Calculated properties

Al$_{2}$PdCuTa$_{2}$ [#12] was studied in SevenNet-0 (machine-learned potential), where its lowest zone-center optical phonon frequency (negative if imaginary) equals 76.95 1/cm.
Al$_{2}$GeTe [#122] ([100], [001] shear strain component = +2.25%) was studied in r2SCAN, where its lowest zone-center optical phonon frequency (negative if imaginary) equals 77.74 1/cm, its mean clamped-ion dielectric constant equals 10.09 and its directionally averaged long-wavelength refractive index equals 3.176.
Within PBEsol, K2CaMgF6 [Fm-3m] (on the lattice of Rb2CaMgF6) is found to have a lowest zone-center optical phonon frequency (negative if imaginary) of -51.50 1/cm, a mean clamped-ion dielectric constant of 2.091, a directionally averaged long-wavelength refractive index of 1.446 and a signed birefringence (n$_{ε}$ − n$_{ω}$) of 0.000.
VZrSi [#129] was studied in HSE06, where its lowest zone-center optical phonon frequency (negative if imaginary) equals 152.1 1/cm.
GeS [#156] (+2% equibiaxial strain in (0001)) was studied in r2SCAN+rVV10, where its lowest zone-center optical phonon frequency (negative if imaginary) equals 234.2 1/cm.
Within r2SCAN, Co$_{2}$C [#58] (-2.25% biaxial strain parallel to (001), zero out-of-plane strain) is found to have a lowest zone-center optical phonon frequency (negative if imaginary) of 165.4 1/cm.
Within r2SCAN, BaAsF [#63] is found to have a lowest zone-center optical phonon frequency (negative if imaginary) of 79.52 1/cm.
Within rVV10, C$_{5}$H$_{6}$O$_{2}$ [#14] is found to have a lowest zone-center optical phonon frequency (negative if imaginary) of 26.84 1/cm.
Ag$_{2}$PdHf$_{3}$ [#123] was studied in PET-OMat-S (machine-learned potential) (remark: doubtful: it relaxed to a cell whose proportions differ from the given one's by over 8%), where its lowest zone-center optical phonon frequency (negative if imaginary) equals 55.41 1/cm.
Within PET-OMAD-S (machine-learned potential), VNbTaN$_{3}$ [#8] is found to have a lowest zone-center optical phonon frequency (negative if imaginary) of 199.0 1/cm.
Within HSE06, AuRuHf$_{2}$ [#225] (constrained to the Hf$_{2}$RuCu lattice) is found to have a lowest zone-center optical phonon frequency (negative if imaginary) of 79.15 1/cm.
LaAgO3 [Ama2] (on the lattice of LaCuO3) was studied in r2SCAN, where its lowest zone-center optical phonon frequency (negative if imaginary) equals 104.3 1/cm.
Within PET-OMat-S (machine-learned potential), Sn$_{3}$AgBa [#107] is found to have a lowest zone-center optical phonon frequency (negative if imaginary) of 50.02 1/cm.
Within PBEsol, Zn$_{2}$HgBeS$_{4}$ [#160] is found to have a lowest zone-center optical phonon frequency (negative if imaginary) of 28.90 1/cm.
Within EAM (force field), Mo$_{7}$Ti [#65] is found to have a lowest zone-center optical phonon frequency (negative if imaginary) of 153.7 1/cm.
Mg2Nb2Zr [I4/mmm] was studied in PBEsol, where its lowest zone-center optical phonon frequency (negative if imaginary) equals 67.85 1/cm.
Within MACE-MPA-0 (machine-learned potential), La2Ge2S3OCl2 [Pm] is found to have a lowest zone-center optical phonon frequency (negative if imaginary) of 33.66 1/cm.
NbN [Pm-3m] was studied in LDA, where its lowest zone-center optical phonon frequency (negative if imaginary) equals 170.6 1/cm.
Al$_{2}$RuTi [#216] (under an applied pressure of 8 GPa) was studied in r2SCAN, where its lowest zone-center optical phonon frequency (negative if imaginary) equals 216.2 1/cm, its orientation-averaged phonon thermal conductivity at 300 K equals 20.64 W/mK and its average lattice thermal conductivity of the isotopically pure crystal at 300 K equals 21.52 W/mK.
Within PBEsol, Co$_{3}$ZrB [#221] is found to have a lowest zone-center optical phonon frequency (negative if imaginary) of 125.2 1/cm.
Within MACE-MPA-0 (machine-learned potential), Fe$_{2}$Ca$_{3}$O$_{5}$Br$_{2}$ [#139] is found to have a lowest zone-center optical phonon frequency (negative if imaginary) of -104.7 1/cm.
Within PBEsol, PdNb$_{3}$ [#223] is found to have a lowest zone-center optical phonon frequency (negative if imaginary) of 82.39 1/cm.
Within r2SCAN, Rb2I2BrCl [Cm] (+3.38% shear strain between [001] and [010]) is found to have a lowest zone-center optical phonon frequency (negative if imaginary) of 23.12 1/cm, a mean clamped-ion dielectric constant of 3.151 and a directionally averaged long-wavelength refractive index of 1.775.
ZnAgSr [#129] was studied in PET-MAD-S 1.6 (machine-learned potential), where its lowest zone-center optical phonon frequency (negative if imaginary) equals 60.03 1/cm.
TiN [#189] was studied in GFN1-xTB (tight binding), where its lowest zone-center optical phonon frequency (negative if imaginary) equals 157.4 1/cm.
Hg$_{4}$PbS$_{4}$Se [#160] (constrained to the CdHg$_{4}$S$_{4}$Se lattice) was studied in PBEsol, where its lowest zone-center optical phonon frequency (negative if imaginary) equals -25.38 1/cm.
Within r2SCAN, LiEu$_{4}$Ba [#123] is found to have a lowest zone-center optical phonon frequency (negative if imaginary) of 27.23 1/cm.
GaAg$_{2}$Ce [#225] was studied in SevenNet-0 (machine-learned potential), where its lowest zone-center optical phonon frequency (negative if imaginary) equals 80.98 1/cm.
Within PET-OMAD-S (machine-learned potential), BiAu$_{3}$Te$_{4}$ [#12] is found to have a lowest zone-center optical phonon frequency (negative if imaginary) of -37.44 1/cm.
alpha-SnSe [#62] was studied in rVV10, where its lowest zone-center optical phonon frequency (negative if imaginary) equals 23.85 1/cm.
Within PBEsol, Au2ZnSiS4 [Pmn21] (-1.2% biaxial strain in the (001) plane) is found to have a lowest zone-center optical phonon frequency (negative if imaginary) of -32.32 1/cm.
Within PET-MAD-S 1.6 (machine-learned potential), Ca$_{2}$SrSSe$_{2}$ [#71] (-3.6% equibiaxial strain in (001)) is found to have a lowest zone-center optical phonon frequency (negative if imaginary) of 109.2 1/cm.